compound  space group  functional  result
orthorhombic BaVOF5  Pbcm  r²SCAN  frequency of the highest phonon mode 1086 cm^-1; zone-center wavenumber νLO of the highest longitudinal mode 1086 cm^-1
monoclinic ScSbO4  P21/c  r²SCAN  stiffness coefficient c46 -45.0 GPa
La2Rh2In  P4/mbm  r²SCAN  imaginary part of the interband dielectric function at 3 eV 13; imaginary part of the interband dielectric function at 5 eV 7.2
SrGe(AsO4)2  C2/m  r²SCAN  Ge NQCC (absolute value) 20.6 MHz; highest ν_NQR(Ge) 3.42 MHz; electric field gradient Vzz at As -7.63 ×10²¹ V/m²; quadrupole asymmetry parameter for arsenic 0.03; As NQCC (absolute value) 57.4 MHz; highest ν_NQR(As) 28.7 MHz